crystal & symmetry & method & remark & result \\
\hline
NiSr2O3Cl & P4/nmm & MACE-MPA-0 (machine-learned potential) & - & unit cell volume (Z = 2) 229.6 Å³ \\
PdOsHf2P2 & P-4m2 & TPSS & - & unit cell volume 107.5 Å³; number of atoms in the cell 6; volume per atom 17.92 Å³ \\
ZnMg2O3 & I4/mmm & PET-OMAD-S (machine-learned potential) & - & unit cell volume (Z = 2) 114.0 Å³ \\
Sc6N5F & C2/m & r2SCAN & - & unit cell volume (24 atoms) 276.7 Å³; volume per atom 11.53 Å³ \\
Ta2SnMg2O9 & Cc & HSE06 & - & unit cell volume (Z = 4) 638.4 Å³; volume per atom 11.40 Å³ \\
Ga6La & Pm-3m & r2SCAN & - & unit cell volume (7 atoms) 197.2 Å³ \\
CuW & P-1 & r2SCAN & - & unit cell volume 1110 Å³; number of atoms in the cell 80 \\
tin(IV) oxide (SnO2) & Imma & revPBE+D3(BJ) & - & unit cell volume 516.4 Å³; number of formula units Z 8; volume per atom 21.52 Å³ \\
WNbGe2Si2 & Cmmm & PBE & - & unit cell volume 180.8 Å³; number of formula units Z 2 \\
Sc2ZnGeO6 & P-3m1 & rev-vdW-DF2 & - & unit cell volume 120.7 Å³; number of formula units Z 1; volume per atom 12.07 Å³ \\
In2Au2Ag & Pmmn & r2SCAN & - & unit cell volume 210.8 Å³; number of formula units Z 2 \\
GaInB6N4P4 & Cm & PBEsol & - & unit cell volume 369.2 Å³; number of formula units Z 2 \\
barium hexatitanate (BaTi6O13) & P-1 & HSE06 & - & unit cell volume 458.4 Å³; number of atoms in the cell 40 \\
CdKFBrCl & P1 & PET-MAD-S 1.6 (machine-learned potential) & - & unit cell volume 537.1 Å³; number of atoms in the cell 20 \\
Zn5HgSe2Te4 & P3m1 & PET-OMat-S (machine-learned potential) & - & unit cell volume 344.3 Å³; number of formula units Z 1; volume per atom 28.69 Å³ \\
InGaAl2Sb4 & I-4 & r2SCAN & - & unit cell volume 490.0 Å³; number of formula units Z 2 \\
BiIn3Ni2 & Fmm2 & PBEsol & - & unit cell volume 452.1 Å³; number of atoms in the cell 24 \\
InHgPTe & R3m & HSE06 & - & unit cell volume (hexagonal axes, 12 atoms) 359.8 Å³; volume per atom 29.99 Å³ \\
Cd4TeSe2S & I-42m & r²SCAN+rVV10 & - & unit cell volume 462.7 Å³; number of formula units Z 2 \\
SnGe5 & Imm2 & HSE06 & - & unit cell volume 297.6 Å³; number of atoms in the cell 12 \\
ZnSrNF & P4/nmm & AM05 & - & unit cell volume (Z = 2) 113.0 Å³ \\
TaCl3Br & C2/m & LDA & doubtful: it relaxed to a cell whose proportions differ from the given one's by over 8% & unit cell volume 446.1 Å³; number of formula units Z 4 \\
RhInNa2Cl6 & R3 & r²SCAN+D3(BJ) & - & unit cell volume (hexagonal axes) 731.9 Å³; number of formula units Z 3 \\
HgZn6Se3Te4 & R3m & PBEsol & - & unit cell volume (hexagonal axes) 1108 Å³; number of atoms in the cell 42 \\